Within r²SCAN, tetragonal Na3WO4Cl (P4/nmm) is found to have a r.m.s. amplitude of thermal vibration of Na along the c-axis at T = 298 K of 0.128 Å, a root mean square atomic displacement (Na, ⊥ c, 298 K) of 0.123 Å, a r.m.s. amplitude of thermal vibration of W along the c-axis at T = 298 K of 0.095 Å, a root mean square atomic displacement (W, ⊥ c, 298 K) of 0.087 Å, a r.m.s. amplitude of thermal vibration of O along the c-axis at T = 298 K of 0.128 Å and a root mean square atomic displacement (O, ⊥ c, 298 K) of 0.123 Å.

orthorhombic CuSnSbS4 (Imma) was studied in r²SCAN, where its rms vibrational amplitude of Cu in the a direction at 298 K equals 0.139 Å, its u_rms(Cu) along b at 298 K equals 0.114 Å, its r.m.s. amplitude of thermal vibration of Cu along the c-axis at T = 298 K equals 0.128 Å, its rms vibrational amplitude of Sn in the a direction at 298 K equals 0.114 Å, its u_rms(Sn) along b at 298 K equals 0.096 Å and its r.m.s. amplitude of thermal vibration of Sn along the c-axis at T = 298 K equals 0.107 Å.